With r2SCAN, we obtain for ZnO (000-1) covered by ZrNi₃ a specific interface energy γ_i of -0.91 J m⁻².
With r2SCAN, we obtain for N-terminated diamond (111) covered by TiPdGe a specific interface energy γ_i of 2.35 J m⁻².
Calculations on Ge (110) covered by ZrAl₃ with r2SCAN yield a specific interface energy γ_i of 0.95 J m⁻².
With r2SCAN, we obtain for AlN (000-1) covered by ZrAg a specific interface energy γ_i of 2.15 J m⁻².
Calculations on Sn on ZnTe(001) with r2SCAN yield a specific interface energy γ_i of 0.452 J m⁻².
With r2SCAN, we obtain for 4H-SiC (000-1) covered by Ti₅Ge₃ a specific interface energy γ_i of 1.94 J m⁻².
Calculations on InGaP₂ (001) covered by ErPt₂ with r2SCAN yield a specific interface energy γ_i of 0.19 J m⁻².
With r2SCAN, we obtain for 4H-SiC (000-1) covered by CaGe₂ a specific interface energy γ_i of 1.47 J m⁻².
With r2SCAN, we obtain for β-Ga₂O₃ (010) covered by RuAl a specific interface energy γ_i of 0.82 J m⁻².
With r2SCAN, we obtain for In₂AsP (110) covered by Mg a specific interface energy γ_i of -0.57 J m⁻².
With r2SCAN, we obtain for GaP (110) covered by Cd a specific interface energy γ_i of 0.72 J m⁻².
With r2SCAN, we obtain for GaN (0001) covered by ScSb a specific interface energy γ_i of 0.18 J m⁻².